formula	space group	method	remark	result
K$_{2}$NaMnO$_{4}$	Fddd, no. 70	r2SCAN+U	the magnetic order is undecided	total magnetic moment 0.00 μB per formula unit
SrPdCd4	Cmcm	r²SCAN	-	total magnetic moment 0.00 μB/formula unit
Sr2PdGa	R3m	r2SCAN+rVV10	-	total spin moment 0.00 μB per formula unit
AGSe	P$\bar{4}$m2, no. 115	HSE06	-	net magnetic moment per f.u. 0.00 μB
MnAu$_{6}$Zn	P2$_{1}$/m, no. 11	r²SCAN	-	magnetic moment per formula unit 4.43 μB
Pt6Ir4AlCo	Amm2	r²SCAN	not the ground state	total magnetic moment 5.41 μB per formula unit
PaSbO$_{4}$	I4$_{1}$/amd, no. 141	r²SCAN	-	net magnetic moment 0.00 μB/formula unit
VReO$_{6}$	R3, no. 146	r2SCAN+rVV10	-	total spin moment 0.00 μB per formula unit
MoOCl4	I4	r2SCAN+D4	-	total spin moment 0.00 μB/formula unit
CsTeO2F	Cm	r2SCAN+rVV10	-	magnetic moment per formula unit 0.00 μB
Gd$_{6}$TeO$_{12}$	R$\bar{3}$, no. 148	PBEsol+SOC	other calculations of this phase find no net moment	net magnetic moment 41.72 μB/formula unit
BeZnSi$_{2}$As$_{4}$	I$\bar{4}$, no. 82	HSE06	-	magnetic moment per formula unit 0.00 μB